Computed values

r2SCAN+rVV10 gives Hf2SnO5 (Pnma) a net moment of 0.00 μB/formula unit. rSCAN predicts that wüstite (iron(II) oxide) (remark: other calculations of this phase find no net moment) has a total magnetic moment per formula unit of 4.0 μB.